Simulation summary

Formula	Theory	Remark	Result
a-AlSiON (32.1 at.% Al, 10.1 at.% Si, 36.4 at.% O and 21.4 at.% N)	r²SCAN+rVV10	a learned potential made the glass; this method failed its lab check; its conductivities tend to be low	κ_AF at 300 K 1.44 W m⁻¹ K⁻¹; thermal diffusivity D at T = 300 K 0.620 mm²/s
Ba(110) on CaO(110) (rock salt structure)	r²SCAN+rVV10	-	interfacial spacing d 2.28 Å